Simulation summary

crystal & space group & functional & lowest optical phonon at the zone centre (negative if imaginary) [cm⁻¹] & mean linear thermal expansion coefficient at 300 K [10⁻⁶/K] & mean Grüneisen parameter at 300 K & heat capacity at constant pressure at 300 K [J/(mol K)] & entropy at 298.15 K [J/(mol K)] \\
\hline
YRhTe & F$\bar{4}$3m & PBEsol & 149.3 & 10.15 & 1.900 & 73.05 & 108.54 \\
In$_3$Al$_2$N$_5$ & I$\bar{4}$m2 & PET-OMAD-S (machine-learned potential) & 81.69 & 2.709 & 0.560 & 181.7 & 188.9 \\
Nb$_3$Ru & P4/mmm & PET-OMAD-S (machine-learned potential) & 121.5 & 7.565 & 1.784 & 95.68 & 130.80 \\
Sc4As3Se & Pm-3m & PET-OMAD-S (machine-learned potential) & 99.06 & 11.55 & 1.588 & 189.28 & 238.96 \\